According to spin-polarised G₀W₀@r2SCAN+U (with r2SCAN+U's spin-orbit coupling added), T′-La₂CuO₄ (I4/mmm, no. 139) (start: r²SCAN+U) has a margin from the conduction edge up to the lowest empty d level by G0W0 from r2SCAN+U with spin-orbit coupling of 0.00 eV.